DFT results

Ca2Ni4InSb3 (P-4m2) / r²SCAN / N(EF): 0.55 per eV per atom
BaAuI₆ (P-1, #2) / r²SCAN+rVV10 / N(EF): 0.14 per eV per atom
MgRhPdZn (F-43m, #216) / r²SCAN / N(EF): 0.29 per eV per atom
La2Ge (Pnma) / r²SCAN / N(EF): 0.67 per eV per atom
CrGeOS (Amm2, #38) / r²SCAN+rVV10 / N(EF): 0.21 per eV per atom
YRh₂PdGa₄ (R-3m, #166) / r²SCAN / N(EF): 0.43 per eV per atom
La₇AsBr₁₂ (R-3, #148) / r²SCAN+rVV10 / N(EF): 0.26 per eV per atom
Fe₃RuIr₁₂ (P4/mmm, #123) / r²SCAN / N(EF): 0.80 per eV per atom
Ag₃Mg₄Mo₆O₂₄ (P-1, #2) / r²SCAN / N(EF): 0.23 per eV per atom
Yb2Co17 (P63/mmc) / r²SCAN / N(EF): 0.99 per eV per atom
Zr₂AgGa₂ (P4/mbm, #127) / r²SCAN / N(EF): 0.53 per eV per atom
BaAg₃S₃ (P6₃/m, #176) / r²SCAN+rVV10 / N(EF): 0.41 per eV per atom